Calculated properties

Zr7In3N2 in Cmmm, dilute Sc solute by r2SCAN meta-GGA => dissolution energy of scandium -0.90 eV, enthalpy of dissolution per Sc atom at saturation -0.14 eV, relaxation volume of the Sc solute -0.7 Å³